According to r2SCAN meta-GGA, MgAu5Al (P4/mmm) has a formation energy relative to the convex hull of 52 meV/atom, an atomization energy per atom of 3.52 eV atom⁻¹, a density of states at the Fermi energy of 0.33 per eV per atom, an unrenormalized Sommerfeld coefficient γ_0 of 5.46 mJ/(mol K²), a calculated density of 13.75 g/cm^3 and a formation energy E_f calculated with spin–orbit coupling (SOC) of -0.331 eV atom⁻¹.
At the r2SCAN meta-GGA level, amorphous Ta63Zr37 (remark: a learned potential made the glass; some cells are partly ordered) shows a DOS at E_F of 0.99 per eV per atom and an unrenormalized Sommerfeld coefficient γ of 2.8 ×10⁻⁴ k_B/K per atom.
At the r2SCAN meta-GGA level, YCuAu4Ga2 (R-3m) shows a formation energy relative to the convex hull of 60 meV/atom, an atomization energy per atom of 3.84 eV atom⁻¹, a density of states at the Fermi energy of 0.32 per eV per atom, an unrenormalized Sommerfeld coefficient γ_0 of 6.00 mJ/(mol K²), a calculated density of 12.41 g/cm^3 and a formation energy E_f calculated with spin–orbit coupling (SOC) of -0.424 eV atom⁻¹.
At the r2SCAN meta-GGA level, AmPd2Pt3 (P6/mmm) shows a formation energy relative to the convex hull of 0.0 meV/atom, an atomization energy per atom of 5.16 eV atom⁻¹, a density of states at the Fermi energy of 1.26 per eV per atom, an unrenormalized Sommerfeld coefficient γ_0 of 17.76 mJ/(mol K²), a calculated density of 15.81 g/cm^3 and a formation energy E_f calculated with spin–orbit coupling (SOC) of -0.579 eV atom⁻¹.
At the r²SCAN, harmonic level, AlCuMgLi (F-43m, cubic) shows a band-edge frequency ratio f_upper/f_lower of the first phononic bandgap calculated with r2SCAN (1 if no gap exists) of 1.13, a vibrational zero-point energy at the r²SCAN level of 45.6 meV/atom and a r2SCAN vibrational entropy at 298 K of 101.2 J/(mol K).
According to r²SCAN+U, SrV2P4O14 (P-1, triclinic) has a heat capacity C_v at 50 K of 48 J/(mol K), a heat capacity C_v at 100 K of 130 J/(mol K), a heat capacity C_v at 200 K of 256 J/(mol K), a heat capacity C_v at 298 K of 334 J/(mol K), a heat capacity C_v at 600 K of 449 J/(mol K) and a heat capacity C_v at 1000 K of 494 J/(mol K).
According to r2SCAN meta-GGA, SnAu5Ag6 (Immm, orthorhombic) has a formation energy relative to the convex hull of 26 meV/atom, an atomization energy per atom of 3.19 eV atom⁻¹, a density of states at the Fermi energy of 0.26 per eV per atom, an unrenormalized Sommerfeld coefficient γ_0 of 7.4 mJ/(mol K²), a calculated density of 13.57 g/cm^3 and a formation energy E_f calculated with spin–orbit coupling (SOC) of -0.051 eV atom⁻¹.
At the r2SCAN meta-GGA level, MoPt12Zn3 (P4/mmm) shows a formation energy relative to the convex hull of 3 meV/atom, an atomization energy per atom of 5.26 eV atom⁻¹, a density of states at the Fermi energy of 0.81 per eV per atom, an unrenormalized Sommerfeld coefficient γ_0 of 30.4 mJ/(mol K²), a calculated density of 18.36 g/cm^3 and a formation energy E_f calculated with spin–orbit coupling (SOC) of -0.344 eV atom⁻¹.
At the r²SCAN+DMFT at 600 K with a fixed double counting level, CoVNb (Amm2, orthorhombic) shows a DMFT magnetic-ion character of the band-edge states (lesser of the two edge values, 0 if there is no gap or a broad band defines it) of 0.00 % and an electronic heat capacity coefficient by DMFT of 12.93 mJ/(mol K²).
According to r2SCAN meta-GGA, BiAgBa3O6 (R-3c, rhombohedral) has a heat capacity C_v at 50 K of 79 J/(mol K), a heat capacity C_v at 100 K of 146 J/(mol K), a heat capacity C_v at 200 K of 214 J/(mol K), a heat capacity C_v at 298 K of 242 J/(mol K), a heat capacity C_v at 600 K of 265 J/(mol K) and a heat capacity C_v at 1000 K of 271 J/(mol K).
At the r2SCAN meta-GGA level, AuAgTe (F-43m, cubic) shows a formation energy relative to the convex hull of 91 meV/atom, an atomization energy per atom of 2.86 eV atom⁻¹, a density of states at the Fermi energy of 0.05 per eV per atom, an unrenormalized Sommerfeld coefficient γ_0 of 0.33 mJ/(mol K²), a calculated density of 10.02 g/cm^3 and a formation energy E_f calculated with spin–orbit coupling (SOC) of -0.005 eV atom⁻¹.
At the r2SCAN meta-GGA level, PtLaAs (P63/mmc, hexagonal) shows a formation energy relative to the convex hull of 0.0 meV/atom, an atomization energy per atom of 5.63 eV atom⁻¹, a density of states at the Fermi energy of 0.20 per eV per atom, an unrenormalized Sommerfeld coefficient γ_0 of 1.41 mJ/(mol K²), a calculated density of 10.03 g/cm^3 and a formation energy E_f calculated with spin–orbit coupling (SOC) of -1.451 eV atom⁻¹.
At the r2SCAN meta-GGA level, Al4GaPt (I41/amd, tetragonal) shows a formation energy relative to the convex hull of 0.0 meV/atom, an atomization energy per atom of 4.37 eV atom⁻¹, a density of states at the Fermi energy of 0.23 per eV per atom, an unrenormalized Sommerfeld coefficient γ_0 of 3.24 mJ/(mol K²), a calculated density of 5.87 g/cm^3 and a formation energy E_f calculated with spin–orbit coupling (SOC) of -0.551 eV atom⁻¹.
According to r2SCAN meta-GGA, Hf2Nb2Rh (I4/mmm) has a formation energy relative to the convex hull of 0.0 meV/atom, an atomization energy per atom of 6.61 eV atom⁻¹, a density of states at the Fermi energy of 0.94 per eV per atom, an unrenormalized Sommerfeld coefficient γ_0 of 11.10 mJ/(mol K²), a calculated density of 11.73 g/cm^3 and a formation energy E_f calculated with spin–orbit coupling (SOC) of -0.408 eV atom⁻¹.
According to a learned potential, quasi-harmonic to first order, at constant pressure, without any electrons' part, on a structure that the potential relaxed and DFT didn't, orthorhombic HfCaO3 (Pnma, orthorhombic) has a C_p at 300 K (MLIP) of 100.5 J/(mol K).
According to r2SCAN meta-GGA, RbSb(SO4)F2 (Pna21) has a heat capacity C_v at 50 K of 59.4 J/(mol K), a heat capacity C_v at 100 K of 99.9 J/(mol K), a heat capacity C_v at 200 K of 142.2 J/(mol K), a heat capacity C_v at 298 K of 167.4 J/(mol K), a heat capacity C_v at 600 K of 202.5 J/(mol K) and a heat capacity C_v at 1000 K of 215.1 J/(mol K).
At the PBEsol+DMFT level, a (1 0 0) slab of Co4ScSb2 (P42/mnm, tetragonal) (film thickness 7.3 Å) shows a Sommerfeld parameter γ of 101.85 mJ/(mol K²).
At the r²SCAN+rVV10 level, LaAs2 (P21/c) shows a vib. entropy (50 K) of 12.9 J/(mol K), a vib. entropy (100 K) of 41.7 J/(mol K), a vib. entropy (200 K) of 84.6 J/(mol K), a vib. entropy (298 K) of 112.8 J/(mol K), a vib. entropy (600 K) of 164.1 J/(mol K) and a vib. entropy (1000 K) of 201.9 J/(mol K).
At the r2SCAN meta-GGA level, HoSeO3F (P21/c, monoclinic) shows a vib. entropy (50 K) of 10.8 J/(mol K), a vib. entropy (100 K) of 37.8 J/(mol K), a vib. entropy (200 K) of 91.2 J/(mol K), a vib. entropy (298 K) of 134.4 J/(mol K), a vib. entropy (600 K) of 225.0 J/(mol K) and a vib. entropy (1000 K) of 298.2 J/(mol K).
At the r2SCAN meta-GGA level, Pd15NiFe4 (P4/mmm, tetragonal) shows a formation energy relative to the convex hull of 28 meV/atom, an atomization energy per atom of 4.36 eV atom⁻¹, a density of states at the Fermi energy of 0.64 per eV per atom, an unrenormalized Sommerfeld coefficient γ_0 of 30.2 mJ/(mol K²) and a calculated density of 10.9 g/cm^3.
According to r²SCAN+U, Co2Sr3O5Cl2 (Imm2, orthorhombic) has a vib. entropy (50 K) of 25 J/(mol K), a vib. entropy (100 K) of 94 J/(mol K), a vib. entropy (200 K) of 223 J/(mol K), a vib. entropy (298 K) of 320 J/(mol K), a vib. entropy (600 K) of 514 J/(mol K) and a vib. entropy (1000 K) of 662 J/(mol K).
According to r2SCAN meta-GGA, Al3Ba3Si2 (Cmcm, orthorhombic) has a formation energy relative to the convex hull of 46 meV/atom, an atomization energy per atom of 3.67 eV atom⁻¹, a density of states at the Fermi energy of 0.32 per eV per atom, an unrenormalized Sommerfeld coefficient γ_0 of 5.92 mJ/(mol K²) and a calculated density of 3.81 g/cm^3.
According to r2SCAN meta-GGA, Au2PdMg2 (C2/m, monoclinic) has a formation energy relative to the convex hull of 54 meV/atom, an atomization energy per atom of 3.42 eV atom⁻¹, a density of states at the Fermi energy of 0.24 per eV per atom, an unrenormalized Sommerfeld coefficient γ_0 of 2.85 mJ/(mol K²), a calculated density of 10.9 g/cm^3 and a formation energy E_f calculated with spin–orbit coupling (SOC) of -0.558 eV atom⁻¹.
At the r²SCAN+rVV10 level, Bi6ZrY5 (C2/m, monoclinic) shows a formation energy relative to the convex hull of 35 meV/atom, an atomization energy per atom of 4.58 eV atom⁻¹, a density of states at the Fermi energy of 0.26 per eV per atom, an unrenormalized Sommerfeld coefficient γ_0 of 7.3 mJ/(mol K²), a calculated density of 8.21 g/cm^3 and a formation energy E_f calculated with spin–orbit coupling (SOC) of -0.980 eV atom⁻¹.
At the r2SCAN meta-GGA level, ZrNbMo2 (P4/mmm) shows a formation energy relative to the convex hull of 109 meV/atom, an atomization energy per atom of 5.85 eV atom⁻¹, a density of states at the Fermi energy of 1.07 per eV per atom, an unrenormalized Sommerfeld coefficient γ_0 of 10.12 mJ/(mol K²) and a calculated density of 8.88 g/cm^3.
At the r2SCAN meta-GGA level, PdPaPN (P4/nmm, tetragonal) shows a formation energy relative to the convex hull of 3 meV/atom, an atomization energy per atom of 6.03 eV atom⁻¹, a density of states at the Fermi energy of 0.96 per eV per atom, an unrenormalized Sommerfeld coefficient γ_0 of 9.04 mJ/(mol K²), a calculated density of 10.16 g/cm^3 and a formation energy E_f calculated with spin–orbit coupling (SOC) of -1.386 eV atom⁻¹.
At the PBEsol+DMFT level, SnCo2Hf (Pm-3m, cubic) shows a Sommerfeld parameter γ of 20.856 mJ/(mol K²).
According to r2SCAN meta-GGA, melt-quenched amorphous Mg70Cu30 (remark: a learned potential made the glass) has a DOS at E_F of 0.28 per eV per atom and an unrenormalized Sommerfeld coefficient γ of 0.78 ×10⁻⁴ k_B/K per atom.
At the r2SCAN meta-GGA level, Chevrel-phase Mo6YS8 shows a vib. entropy (50 K) of 38 J/(mol K), a vib. entropy (100 K) of 106 J/(mol K), a vib. entropy (200 K) of 264 J/(mol K), a vib. entropy (298 K) of 387 J/(mol K), a vib. entropy (600 K) of 632 J/(mol K) and a vib. entropy (1000 K) of 819 J/(mol K).
At the PBEsol+DMFT level, infinite-layer NiPrO2 shows a Sommerfeld parameter γ of 23.068 mJ/(mol K²).
According to r2SCAN meta-GGA, InPd2Sr2 (C2/c, monoclinic) has a heat capacity C_v at 50 K of 66.5 J/(mol K), a heat capacity C_v at 100 K of 104.0 J/(mol K), a heat capacity C_v at 200 K of 119.0 J/(mol K), a heat capacity C_v at 298 K of 122.0 J/(mol K), a heat capacity C_v at 600 K of 124.0 J/(mol K) and a heat capacity C_v at 1000 K of 124.5 J/(mol K).
According to r2SCAN meta-GGA, MnFeB2 (Pmn21) has a formation energy relative to the convex hull of 22 meV/atom, an atomization energy per atom of 5.43 eV atom⁻¹, a density of states at the Fermi energy of 0.42 per eV per atom, an unrenormalized Sommerfeld coefficient γ_0 of 3.92 mJ/(mol K²) and a calculated density of 6.67 g/cm^3.